Calculated properties

r²SCAN run on hexagonal aluminum diboride [P6/mmm] finished: unit cell volume = 25.38 Å³, number of formula units Z = 1, volume per atom = 8.460 Å³
r²SCAN run on Nb2B [R3m] finished: cell volume V (hexagonal axes, Z = 6) = 256.4 Å³
r²SCAN run on ZrB [Cmcm] finished: unit cell volume = 108.3 Å³, number of atoms in the cell = 8, volume per atom = 13.54 Å³
HSE run on hexagonal GdIr3Pt2 [P6/mmm] finished: cell volume V (6 atoms) = 104.3 Å³
PET-OMat-S (machine-learned potential) run on cubic Ge3As4 [P-43m] finished: unit-cell volume = 169.2 Å³, number of formula units Z = 1
r²SCAN run on HfZrTi2Pd4Cu4Al4 [I-42m] finished: conventional cell volume = 478.6 Å³, number of formula units Z = 2
r²SCAN+rVV10 run on Ba3Bi2O [Cmcm] finished: unit cell volume = 842.2 Å³, number of atoms in the cell = 24
r²SCAN run on rhombohedral Hf2ReMn3 [R-3m] finished: cell volume V (hexagonal axes) = 275.1 Å³, number of atoms in the cell = 18
SevenNet-l3i5 (machine-learned potential) run on orthorhombic LaPb2TaO6 [Pmm2] finished: cell volume = 180.9 Å³, number of formula units Z = 1
SevenNet-l3i5 (machine-learned potential) run on trigonal Rh3Ag2Sb [P-3m1] finished: unit-cell volume = 99.07 Å³, number of formula units Z = 1, volume per atom = 16.51 Å³
GGA-PBE run on tetragonal GeSiS4 [I-4] finished: cell volume = 291.0 Å³, number of formula units Z = 2
r²SCAN run on orthorhombic cadmium diphosphide [Pna21] finished: unit cell volume (Z = 4) = 280.2 Å³
r²SCAN+rVV10 run on NaTi2N3 [Cmc21] finished: volume of the unit cell (Z = 4) = 319.9 Å³
PET-MAD-S 1.6 (machine-learned potential) run on cubic NiCu2Al [F-43m] finished: unit cell volume (Z = 4) = 185.9 Å³
HSE run on Li11Hf10O12N9 [Immm] finished: cell volume = 858.5 Å³, number of atoms in the cell = 84, volume per atom = 10.22 Å³
revTPSS run on LiPdGa2 [Fm-3m] finished: conventional cell volume = 223.2 Å³, number of atoms in the cell = 16